r2SCAN meta-GGA run on Tl8RhLa2 (P4/mmm) finished: total spin moment per formula unit = 0.00 μB
r2SCAN meta-GGA run on InFe2Ti (P4/mmm) (remark: doubtful: it relaxed to a cell whose proportions differ from the given one's by over 8%) finished: total spin moment per formula unit = 3.58 μB
PBEsol+SOC run on Fe2UP2 (P4/nmm) finished: total spin moment per formula unit = 0.05 μB
r2SCAN meta-GGA run on GdPt2 (P63/mmc) finished: total spin moment per formula unit = 7.16 μB
r2SCAN meta-GGA run on Au2Ca3Ba3Si (P-62m) finished: total spin moment per formula unit = 0.00 μB
DFT (PBEsol) run on CoPd3Ni3 (R3m) (remark: another spin order may be lower) finished: total spin moment per formula unit = 4.56 μB
LAK run on Fe3InC (Pm-3m) (remark: another spin order may be lower) finished: total spin moment per formula unit = 6.63 μB
r2SCAN+rVV10 run on Zr5Ge2Sb2 (Cmcm) finished: total spin moment per formula unit = 0.00 μB
HSE06+D3 run on CdPb3Br8 (P63mc) finished: total spin moment per formula unit = 0.00 μB
vdW-DF3-opt2 run on alpha-diarsenic tritelluride (C2/m) finished: total spin moment per formula unit = 0.00 μB
r2SCAN meta-GGA run on LuZnSi (I41md) finished: total spin moment per formula unit = 0.00 μB
HSE06 hybrid DFT run on Li2CuP (F-43m) finished: total spin moment per formula unit = 0.00 μB
r2SCAN+rVV10 run on ZnBeTe2 (P-4m2) finished: total spin moment per formula unit = 0.00 μB
r2SCAN meta-GGA run on Y2SrH4O2 (I4/mmm) finished: total spin moment per formula unit = 0.00 μB
r2SCAN meta-GGA run on NbTa2Ti (Fm-3m) finished: total spin moment per formula unit = 1.25 μB
DFT (PBE) run on dyscrasite (Ag3Sb) (Pmm2) finished: total spin moment per formula unit = 0.00 μB
r2SCAN meta-GGA run on GaMnCuSe3 (Cc) finished: total spin moment per formula unit = 0.00 μB
r2SCAN+U run on Fe8Si3O16 (Cm) finished: total spin moment per formula unit = 8.00 μB
r2SCAN+rVV10 run on Hg4TeSeS2 (I-4) finished: total spin moment per formula unit = 0.00 μB
r2SCAN meta-GGA run on CoFe7Zr4 (P-3m1) finished: total spin moment per formula unit = 14.53 μB
r2SCAN meta-GGA run on NaBiSnS4 (Pnma) finished: total spin moment per formula unit = 0.00 μB
r2SCAN meta-GGA run on Sc2BaO4 (C2/c) finished: total spin moment per formula unit = 0.00 μB
DFT-LDA run on Tl2MnFCl3 (Immm) (remark: not the ground state) finished: total spin moment per formula unit = 5.00 μB
r2SCAN+rVV10 run on PdSrTeO6 (P312) finished: total spin moment per formula unit = 0.00 μB